- Ca₄HfO₆ (R3̄c, #167): r2SCAN total spin moment 0.00 μB per formula unit
- Sn₂GeO₆ (P4̄2₁m, #113): HSE06 total spin moment 0.00 μB per formula unit
- CsGdTe2 (P63/mmc): PBEsol (remark: other calculations of this phase find no net moment) total spin moment 7.0 μB per formula unit
- NbW₃Mo₂ (Imma, #74): r2SCAN total spin moment 0.00 μB per formula unit
- Cs₂Ge₂O₃ (I2₁3, #199): r2SCAN+rVV10 total spin moment 0.00 μB per formula unit
- GdHI2 (P63/mmc): r2SCAN+rVV10 (remark: the magnetic order is undecided) total spin moment 0.00 μB per formula unit
- K₃AuI₆ (P2₁/c, #14): r2SCAN+rVV10 total spin moment 0.00 μB per formula unit
- Bi₂Te₃ (Fddd, #70): HSE06 total spin moment 0.00 μB per formula unit
- PdCu₃H (Pm3̄m, #221): r2SCAN total spin moment 0.00 μB per formula unit
- gamma′-TiCo₃: PBEsol+SOC total spin moment 2.63 μB per formula unit
- ScTaO₄ (I4₁md, #109): r2SCAN total spin moment 0.00 μB per formula unit
- HgMnBr₄ (R3̄m, #166): r2SCAN+U+rVV10 (remark: the magnetic order is undecided) total spin moment 5.00 μB per formula unit
- Co₂IrPd (P2₁/m, #11): optB88-vdW (remark: another spin order may be lower) total spin moment 3.87 μB per formula unit
- CrTiSbO₆ (Cmm2, #35): r2SCAN+U total spin moment 0.00 μB per formula unit
- VMnSi (P4/nmm): PBE total spin moment 0.00 μB per formula unit
- MoMn (P4/mmm): PBE total spin moment 0.00 μB per formula unit